{"formula": "monoclinic Cs3Y2NpTe6", "sg": "C2/m", "case": "Mössbauer signal from 237Np nuclei", "xc": "r2SCAN+rVV10", "Np IS vs. NpAl2 [mm/s]": 25}
{"formula": "monoclinic Rb3U2NpTe6", "sg": "C2/m", "case": "Mössbauer signal from 237Np nuclei", "xc": "r2SCAN+rVV10", "Np IS vs. NpAl2 [mm/s]": 25}
{"formula": "rhombohedral K4Y3NpSe8", "sg": "R-3m", "case": "Mössbauer signal from 237Np nuclei", "xc": "r2SCAN+rVV10", "Np IS vs. NpAl2 [mm/s]": 22}
{"formula": "NaTlNpCl6", "sg": "P-31c", "case": "237Np Mössbauer spectrum", "xc": "DFT (r2SCAN)", "Np IS vs. NpAl2 [mm/s]": -5}
{"formula": "rhombohedral Rb4Np3PuSe8", "sg": "R-3m", "case": "Mössbauer signal from 237Np nuclei", "xc": "r2SCAN+rVV10", "Np IS vs. NpAl2 [mm/s]": 24}